Computed values

* LiBi(IO3)4 [Cc, No. 9]: r2SCAN+rVV10 total spin moment 0.00 μB per formula unit
* YZrRu2 [P4/mmm, No. 123]: r²SCAN total spin moment 0.00 μB per formula unit
* TiVO4 [Pc, No. 7]: PW91 total spin moment 1.00 μB per formula unit
* Sb4As2Se3 [C2/m, No. 12]: r2SCAN+rVV10 total spin moment 0.00 μB per formula unit
* MnFe2IrO6 [R32, No. 155]: r2SCAN+U total spin moment 0.00 μB per formula unit
* CaAl2O(BO3)2 [R32, No. 155]: r²SCAN total spin moment 0.00 μB per formula unit
* Mn4ZnGaN2 [P-6m2, No. 187]: LDA (remark: other calculations of this phase find no net moment) total spin moment 9.19 μB per formula unit
* ScFeO3 [R-3c, No. 167]: LDA (remark: another spin order may be lower) total spin moment 3.43 μB per formula unit